Computed values

When orthorhombic K2U2O7 (potassium uranium oxide) (Imma) is calculated with r2SCAN, the occupation n_2p per O atom is 4.6 and the DOS-weighted average of E − E_VBM over occupied O 2p states is -2.13 eV.